When monoclinic In2GaAlP2As2 (No. 8) is calculated with PBE, the unit cell volume (32 atoms) is 798.8 Å³.

We ran rev-vdW-DF2 on α-hafnium nitride iodide and found that its cell volume V is 143.3 Å³, its number of atoms in the cell is 6 and its volume per atom is 23.88 Å³.

When cubic Na2O (disodium oxide) (No. 227) is calculated with PET-OMAD-S+D3(BJ) (machine-learned potential), the unit-cell volume (Z = 8) is 959.1 Å³ and the volume per atom is 39.96 Å³.

When trigonal Na2CoMnO4 (No. 164) is calculated with SevenNet-0 (machine-learned potential), the unit cell volume is 87.44 Å³ and the number of formula units Z is 1.

We ran r2SCAN on tetragonal ordered Hg0.2Zn0.8Te (No. 119) and found that its unit cell volume is 597.4 Å³ and its number of atoms in the cell is 20.

When monoclinic Mn(SO4)(OH) (No. 15) is calculated with PBE, the cell volume V (Z = 4) is 371.5 Å³.

We ran GFN1-xTB (tight binding) on Ag8Pd (P-3m1) and found that its cell volume V (Z = 1) is 166.9 Å³ and its volume per atom is 18.55 Å³.

When Sr2K2AsPO8 (Amm2) is calculated with MACE-MPA-0 (machine-learned potential), the conventional cell volume (Z = 2) is 459.1 Å³ and the volume per atom is 16.40 Å³.